DFT results

## Hf3Pt2Al4 [C2/m]
DFT (r2SCAN) results
average Hf Bader charge: 1.32 e
average Pt Bader charge: -3.38 e
average Al Bader charge: 0.70 e

## Cu17Mg7O24 [Pmm2]
r²SCAN+U results
average Cu Bader charge: 1.14 e
average Mg Bader charge: 1.76 e
average O Bader charge: -1.32 e